trirutile-type Ta2NiO6 was studied in BLYP, where its cell volume equals 214.6 Å³ and its number of formula units Z equals 2.